- BeCN2 in P21/c: derived from r2SCAN and from AFQMC on cohesion (with the RPA's size correction) volumetric cohesive energy from auxiliary-field quantum Monte Carlo 0.764 eV/Å³
- LiUOsO6 in P-31c: r2SCAN meta-GGA theoretical density 8.52 g/cm^3, decomposition energy ΔEd (compound minus competing phases) 28 meV per atom, cohesive energy 5.84 eV atom⁻¹